Sm-type Dy / DFT (r2SCAN) / net moment of the non-4f electrons 0.00 μB per formula unit
Tb6RhBr10 (#2) / r²SCAN+rVV10 / net moment of the non-4f electrons 1 μB per formula unit / magnetization excluding 4f moments 0.022 T